RbGeClF₃ [Cm, #8]
functional: DFT-r2SCAN
magnetic moment: 0.00 μB/formula unit